Calculated properties

compound  symmetry  functional  result
Zn2Al3CrO8  R-3m, rhombohedral  r2SCAN+U  unit cell volume (hexagonal axes, Z = 3) 405.3 Å³
Ca2Ir4InGe3  P-4m2  HISS  unit cell volume (10 atoms) 184.2 Å³